Simulation summary

When Ni8Al2Sn in No. 12 is calculated with r²SCAN, the ρλ along the worst axis is 11.4 ×10⁻¹⁶ Ω m².

When ScZr3Ru4 in No. 166 is calculated with r²SCAN, the ρλ along the worst axis is 15.8 ×10⁻¹⁶ Ω m².

We ran r²SCAN on SrZn4Si2 in No. 65 and found that its ρλ along the worst axis is 19.3 ×10⁻¹⁶ Ω m².

When Lu2Ni12As7 in No. 174 is calculated with r²SCAN, the ρλ along the worst axis is 51.9 ×10⁻¹⁶ Ω m².

We ran r²SCAN+rVV10 on Y4BiSb2Se in P2/m and found that its ρλ along the worst axis is 29.8 ×10⁻¹⁶ Ω m².

When YMg7Ni5 in Imm2 is calculated with r²SCAN, the ρλ along the worst axis is 24.3 ×10⁻¹⁶ Ω m².

We ran r²SCAN on FeCo3Pt in No. 11 and found that its ρλ along the worst axis is 13.0 ×10⁻¹⁶ Ω m² and its charge-current spin polarization Pj is 66 %.

We ran r²SCAN on Ag3Au5 in No. 65 and found that its ρλ along the worst axis is 11.0 ×10⁻¹⁶ Ω m².